We ran r²SCAN+U+rVV10 on Rb3Hg2MnCl9 [P-3m1] and found that its unit cell volume (Z = 1) is 415.2 Å³.
When α-Sn is calculated with DFT-LDA, the unit cell volume is 274.9 Å³ and the number of atoms in the cell is 8.
When LaBr [R-3m] is calculated with r2SCAN meta-GGA, the unit cell volume (hexagonal axes) is 451.9 Å³ and the number of formula units Z is 6.
When CaLaW2O7 [C2/c] is calculated with r²SCAN+U, the unit cell volume (44 atoms) is 576.8 Å³.